Simulation summary

With DFT (r2SCAN), we obtain for Al3PAs2 (I-4m2) (-1% biaxial strain in the (001) plane) a lattice strain perpendicular to the (001) planes of 0.953 %.
With hybrid DFT (HSE06), we obtain for Cd4ZnSe5 (I-4) (-1.2% biaxial strain in the (001) plane) a lattice strain perpendicular to the (001) planes of 1.601 %.
With DFT (r2SCAN), we obtain for Sr₃Sc₂O₆ (I4/mmm, #139) (-1.2% biaxial strain in the (001) plane) a lattice strain perpendicular to the (001) planes of 0.855 %.